First-principles data

When the (21-31) ordered ScIn1.5Al1.5S6 surface (P312) is calculated with DFT (r2SCAN), the surface energy is 0.3 J/m².
When europium rhodium aluminum silicide (EuRhAl4Si2) (P4/mmm) is calculated with DFT (r2SCAN), the shear modulus is 55.8 GPa, the Young's modulus is 141 GPa, the Poisson ratio is 0.26, the density is 4.86 g/cm³, the hydrostatic bulk modulus is 99.1 GPa and the universal anisotropy index is 0.13.
We ran DFT (r2SCAN) on zinc titanium nitride (ZnTi6N4) (P-3m1) (remark: the magnetic order is undecided) and found that its net moment is 0.1 μB per atom.
When Ir2PtNi (I-4m2) is calculated with WC, the calculated band gap is 0.0 eV.